Calculations on NaLi2LaP2 (P-3m1) with DFT (r2SCAN) yield a cell volume per atom of 19 A^3/atom.
With DFT (r2SCAN), we obtain for zinc-blende SiGe (F-43m) (+2.4% shear strain between [001] and [110]) a wavenumber of the lowest-lying optical phonon at the Brillouin zone centre (negative if imaginary) of 410.6 1/cm, a direction-averaged lattice contribution to the thermal conductivity at 300 K of 124.5 W m⁻¹ K⁻¹ and an average κ$_{L}$ at 300 K (isotopically pure) of 187.4 W m⁻¹ K⁻¹.
Calculations on C49 HfGe$_{2}$ with DFT (r2SCAN) yield a lightness (L*) of 80, an a* (CIELAB colour) of 1, a b* value of 3 and a C* (CIELAB color) of 3.
Calculations on Zr$_{3}$Cu$_{4}$Si$_{2}$/SiGe (110) with r2SCAN with HSE06 band edges (remark: this method failed its lab check) yield an electron injection barrier of 0.37 eV and a hole injection barrier of 0.66 eV.
With DSH, we obtain for Rb$_{4}$HfS$_{4}$ (I-42m) (under 2 GPa pressure) a calculated minimum vertical band gap of 5.198 eV.
With r2SCAN+U, we obtain for tavorite V(PO$_{4}$)F (remark: the magnetic order is undecided) a magnetic moment of 0.1 μB per atom.
Calculations on an α-Pt$_{2}$Si (101) contact on orthorhombic Ba$_{2}$ZnBi$_{2}$ (110) with r2SCAN+rVV10 with HSE06 band edges (remark: this method failed a lab check: a barrier's change between two metals on one substrate) yield an electron injection barrier of 0.199 eV and a hole injection barrier of -0.167 eV.
Calculations on YbRu2Al10 (Cmcm) with DFT (r2SCAN) yield a 5d-projected local density of states at the Fermi level per eV per ytterbium atom of 0.34, a 4f-projected local density of states at the Fermi level per eV per ytterbium atom of 1.27, a 4d-projected local density of states at the Fermi level per eV per ruthenium atom of 0.40 and a 3p-projected local density of states at the Fermi level per eV per aluminum atom of 0.21.
Calculations on TlK₂RbBr₄ (P2/m, #10) with SevenNet-l3i5 (machine-learned potential) yield a wavenumber of the lowest-lying optical phonon at the Brillouin zone centre (negative if imaginary) of 24.25 1/cm.
Calculations on the point defect $\mathrm{Mg_{Y}}$ in BaY$_{4}$Si$_{5}$O$_{17}$ (P2$_{1}$/m) (Wyckoff 4f, x = 0.35, y = 0.66, z = 0.02, most favourable chemical potentials for this defect) with r2SCAN with HSE06 band edges yield a formation energy with the Fermi level at midgap of 0.03 eV.
With r2SCAN+rVV10, we obtain for BaMn2Te6 (I4/mmm) a lowest principal plasma energy of 0.05 eV, a second-largest principal plasma energy ħω_p as a fraction of the largest of 1, a fraction of incident solar radiation absorbed by a flat surface of 42 %, a light transmittance τ$_{v}$ of a layer of thickness 10 nm under daylight illumination of 82 %, a quasi-static Q$_{LSPR}$ (−ε$_{1}$/ε$_{2}$) at 633 nm of 1.74 and a reflectance (633 nm) of 65 %.
With r2SCAN+rVV10, we obtain for CuCdCl$_{4}$·4H$_{2}$O (P-1) an average on-site IFC (Cu) of 184 N/m, an average on-site IFC (Cd) of 90 N/m, an average on-site IFC (O) of 574 N/m, an average on-site IFC (H) of 258 N/m and an average on-site IFC (Cl) of 65 N/m.
With hybrid DFT (HSE06), we obtain for the point defect $\mathrm{H_{i}}$ in GeAt$_{4}$O$_{12}$ (P-1) a (−1/+1) CTL above the VBM of 2.35 eV and a (−1/+1) CTL below the CBM of 0.96 eV.
Calculations on Y4NiS3 (P2/c) with DFT (r2SCAN) yield a lightness (L*) of 64, an a* (CIELAB colour) of 0.00, a b* value of 7 and a C* (CIELAB color) of 7.
With r2SCAN+rVV10, we obtain for AgNbF6 (P42/mcm) a formation enthalpy of -2.9 eV per atom.
Calculations on C on O's site next to F on O's site in monoclinic HfO2 (P21/c) with hybrid DFT (HSE06) yield a metastable (0/+1) CTL above the VBM of 2.73 eV, a metastable (0/+1) CTL below the CBM of 2.96 eV, a metastable (−1/0) CTL above the VBM of 2.54 eV and a metastable (−1/0) CTL below the CBM of 3.15 eV.
Calculations on CaHfO3 (Cmcm) with MACE-MPA-0 (machine-learned potential) yield a largest normal-mode wavenumber at the simulation cell's Brillouin-zone center of 733.1 1/cm.
With SevenNet-l3i5 (machine-learned potential), we obtain for MnPt$_{4}$ (I4/m) (remark: not the ground state) a cell volume per atom of 15 A^3/atom.
Calculations on ordered Zn$_{0.4}$Cd$_{0.6}$S$_{0.2}$Se$_{0.8}$ (Imm2) (+1.5% equibiaxial strain in (001), other strain components zero) with hybrid DFT (HSE06) yield a calculated minimum vertical band gap of 1.751 eV, an energy relative to the unstrained structure of 4.242 meV/atom and a mean in-plane stress (negative in compression) of 1.698 GPa.
With PET-OMat-S (machine-learned potential), we obtain for ZrAu4 (I4/m) (remark: without LO-TO splitting) a highest optical phonon frequency at Γ of 160 1/cm.
With DFT (r2SCAN), we obtain for ordered Hf$_{0.75}$Ti$_{0.25}$As (P3m1) a λ at the reflectance dip of 430 nm and a dip reflectance of 39 %.
With DFT (r2SCAN), we obtain for stannite Cu$_{2}$HgSnSe$_{4}$(110) surface (top layer Cu$_{2}$Se$_{2}$, then HgSnSe$_{2}$) an E$_{vac}$ − E$_{F}$ of 5.4 eV.
Calculations on La6Sb2BiAs3 (C2) with PET-OMat-S (machine-learned potential) yield a cell volume per atom of 33 A^3/atom.
Calculations on Ca$_{2}$AuZn$_{2}$ (Immm) with hybrid DFT (HSE06) yield a cell volume per atom of 23 A^3/atom.